DFT results

We ran r²SCAN on ordered In₀.₈Ga₀.₂P₀.₈Sb₀.₂ [Imm2, No. 44] and found that its lowest optical phonon at the zone centre (negative if imaginary) is 37.97 cm⁻¹. When PrRhIn₂ [Cmcm, No. 63] is calculated with r²SCAN, the density is 8.60 g/cm³, the energy above competing phases is -26 meV/atom and the states at Fermi level is 0.53 per eV per atom. We ran r²SCAN on La₆AgIn₃Se₁₄ [P3, No. 143] and found that its density is 6.05 g/cm³, its energy above competing phases is 14 meV/atom and its cohesive energy is 4.57 eV/atom. We ran PET-MAD-S 1.6 (machine-learned potential) on La₂Pt₂Pd₄B [I4/mmm, No. 139] (+2% biaxial strain in the (001) plane, other dimensions held) and found that its energy relative to the unstrained cell is 12.15 meV/atom and its mean in-plane stress, positive in tension is 5.285 GPa. When Rb2Ti3InBi4 [R-3m] is calculated with GGA-PBEsol (remark: the magnetic order is undecided), the largest atomic moment is 0.10 μB, the magnetisation is 0.01 T, the size of the spin polarisation at Fermi level is 33 % and the lead of parallel spins over the best other order is 1 meV per magnetic atom. When MgPdPtCu [Pmmm] is calculated with r²SCAN, the states at the Fermi level per eV per atom of its element (Pd 4d) is 0.27, the states at the Fermi level per eV per atom of its element (Pt 5d) is 0.35 and the states at the Fermi level per eV per atom of its element (Cu 3d) is 0.14. We ran r²SCAN on spinel MgRh₂O₄ and found that its bulk modulus is 188 GPa. We ran r2SCAN + spin-orbit coupling on electrons in the conduction band of KAuS [Cmcm, No. 63] and found that its Seebeck coefficient at 600 K (doping 1e+18 per cm³) is -537 μV/K, its Seebeck coefficient at 600 K (doping 1e+19 per cm³) is -340 μV/K, its Seebeck coefficient at 600 K (doping 1e+20 per cm³) is -156 μV/K and its Seebeck coefficient at 600 K (doping 1e+21 per cm³) is -68 μV/K. We ran r2SCAN+rVV10 on HT-cuprous cyanide (on the lattice of AgCN) and found that its theoretical smallest direct gap is 2.828 eV. When ScPd6Pb [P4/mmm] is calculated with r²SCAN, the absorption of a small sphere in water (400 to 700 nm) is 11 μm²/μm³ and the absorption of a small sphere in water (700 to 1350 nm) is 3.5 μm²/μm³. We ran HSE06 + spin-orbit coupling on Ag₆SeSF₂ [P1, No. 1] and found that its undoped conductivity over relaxation time (best conducting, 900 K) is 0.0038 ×10¹⁸ per Ω m s, its undoped conductivity over relaxation time (second, 900 K) is 0.0030 ×10¹⁸ per Ω m s and its undoped conductivity over relaxation time (third, 900 K) is 0.0010 ×10¹⁸ per Ω m s. When Ti6Pd5Cu [Immm] is calculated with r²SCAN, the states at the Fermi level is 0.80 per eV per atom. When La₃CuO₆ [Cmc2₁, No. 36] is calculated with r²SCAN, the largest spin moment on one atom is 0.890 μB. We ran r²SCAN on Ca3RuCu2 [P63/mcm] and found that its volume is 24.3 Å³ per atom. We ran r2SCAN+rVV10 with HSE06 band edges on a zinc selenide (110)/scandium aluminate (100) heterostructure and found that its valence offset (film less substrate) is 2.57 eV and its conduction offset (film less substrate) is -1.63 eV. When YPd₃(100) on a copper cadmium germanium selenide (001) substrate is calculated with r2SCAN+rVV10 (remark: this method failed a lab check: work of separation), the work of separation is 1.86 J/m². We ran r²SCAN on Pr₂Co₆Al₁₉ [C2/m, No. 12] and found that its formation energy is -0.45 eV per atom. We ran r²SCAN on Co₂MnSe₄ [Fd3̄m, No. 227] and found that its energy above hull is 28 meV/atom, its cohesive energy is 3.74 eV/atom and its density is 6.15 g/cm³. We ran r2SCAN+rVV10 on Cs₃LaPu₂Te₆ [C2/m, No. 12] and found that its nearest neighbours (Pu–Te) is 3.17 Å, its nearest neighbours (La–Te) is 3.23 Å and its nearest neighbours (Cs–Te) is 3.78 Å. When TaCoPtAl [F4̄3m, No. 216] is calculated with GGA-PBEsol, the net magnetic moment is 0.30 μB per atom. When Ba₂Nd₂Cu₂Ti₂O₁₁ [P4/mmm, No. 123] is calculated with r²SCAN, the Neel temperature without 4f moments is 208 K, the mean field temperature without 4f moments is 365 K, the Curie Weiss temperature without 4f moments is -313 K, the magnon bandwidth is 427 meV, the fastest magnon speed is 130 km/s and the slowest magnon speed is 1.4 km/s. When interstitial hydrogen complexed with a vacant nitrogen site in h-boron nitride [P6₃/mmc, No. 194] is calculated with HSE06, the metastable transition level above valence band (+2/+1) is 1.55 eV, the metastable transition level below conduction band (+2/+1) is 4.00 eV, the metastable transition level above valence band (+1/0) is 1.16 eV and the metastable transition level below conduction band (+1/0) is 4.39 eV. We ran DD-RSH-CAM on a vacant nitrogen site in C₂H₄CdN₈O₂ [P1̄, No. 2] (site 2i at 0.24 0.89 1.0) and found that its transition level above valence band (+1/0) is 1.57 eV, its transition level below conduction band (+1/0) is 4.96 eV, its transition level above valence band (0/-1) is 4.33 eV and its transition level below conduction band (0/-1) is 2.20 eV. When electrons in the conduction band of antimonselite (antimony triselenide) is calculated with PBEsol on HSE06 bands + spin-orbit coupling (remark: Along at least one direction, the mobility isn't converged), the effective density of states at 300 K is 2.1 ×10¹⁹ per cm³, the modelled Seebeck coefficient at 1e18 per cm3 at 300 K is -450 μV/K, the modelled highest power factor at 300 K is 7.9 μW/(cm K²), the electronic permittivity is 15.0, the static permittivity is 71.7 and the highest phonon energy is 28 meV.